Simulation summary

crystal & space group & method & plasma frequency [eV] & rms Fermi velocity [×10⁵ m/s] & resistivity times mean free path [×10⁻¹⁶ Ω m²] & lowest plasma frequency [eV] & highest plasma frequency [eV] & resistivity times mean free path along best axis [×10⁻¹⁶ Ω m²] \\
\hline
Sc4Co3Ag & P4/mmm & r2SCAN & 3.29 & 4.28 & 21.4 & 1.15 & 3.95 & 15.3 \\